DFT results

Calculations on Y2Zn5Si (Cmcm) with DFT (r2SCAN) yield a states at the Fermi level of 0.37 per eV per atom.
With DFT (r2SCAN), we obtain for face-centered cubic praseodymium a states at the Fermi level of 1.38 per eV per atom.
With DFT (r2SCAN), we obtain for Zr4AgC3 (P6_3/mmc) a states at the Fermi level of 0.41 per eV per atom.
Calculations on Sc2Cu3Si (P6_3/mmc) with DFT (r2SCAN) yield a states at the Fermi level of 0.51 per eV per atom.
With DFT (r2SCAN), we obtain for CaFeRhAs2 (I-4m2) a states at the Fermi level of 0.69 per eV per atom.
Calculations on Sc3ZnN (Pm-3m) with DFT (r2SCAN) yield a states at the Fermi level of 0.23 per eV per atom.
With DFT (r2SCAN), we obtain for IrPdCuGa (F-43m) a states at the Fermi level of 0.33 per eV per atom.
With DFT (r2SCAN), we obtain for Ag2Au3Al2 (C2/m) a states at the Fermi level of 0.26 per eV per atom.
With DFT (r2SCAN), we obtain for Sc2Ir3Al (P6_3/mmc) a states at the Fermi level of 0.39 per eV per atom.
Calculations on CaCoGa6 (P4/mmm) with DFT (r2SCAN) yield a states at the Fermi level of 0.35 per eV per atom.
With DFT (r2SCAN), we obtain for LaNiAuAl5 (Imm2) a states at the Fermi level of 0.29 per eV per atom.
With DFT (r2SCAN), we obtain for Y3Ru2Sn3 (C2/m) a states at the Fermi level of 0.50 per eV per atom.
Calculations on La8AsSe3S4 (R-3m) with r2SCAN+rVV10 yield a states at the Fermi level of 0.49 per eV per atom.
With DFT (r2SCAN), we obtain for YZr2Ru3 (P4/mmm) a states at the Fermi level of 0.31 per eV per atom.
Calculations on CaSc2In3 (P4/mmm) with DFT (r2SCAN) yield a states at the Fermi level of 0.67 per eV per atom.
Calculations on Mg3Pt4In (I4/mmm) with DFT (r2SCAN) yield a states at the Fermi level of 0.20 per eV per atom.
Calculations on ScNi2B2 (C2/c) with DFT (r2SCAN) yield a states at the Fermi level of 0.53 per eV per atom.
Calculations on SrTiRhP2 (I-4m2) with DFT (r2SCAN) yield a states at the Fermi level of 0.40 per eV per atom.
Calculations on Cs2MnSe3 (Cmcm) with r2SCAN+rVV10 yield a states at the Fermi level of 0.093 per eV per atom.
With DFT (r2SCAN), we obtain for Hf4Co3Cu (Pmm2) a states at the Fermi level of 0.68 per eV per atom.
With DFT (r2SCAN), we obtain for MnFe2Pt (I4/mmm) a states at the Fermi level of 0.62 per eV per atom.
Calculations on La4Ni3Sn (Pmm2) with DFT (r2SCAN) yield a states at the Fermi level of 0.81 per eV per atom.
With DFT (r2SCAN), we obtain for VMnB (P-62m) a states at the Fermi level of 0.28 per eV per atom.
Calculations on ordered CaAuAs0.5P0.5 (P-6m2) with DFT (r2SCAN) yield a states at the Fermi level of 0.030 per eV per atom.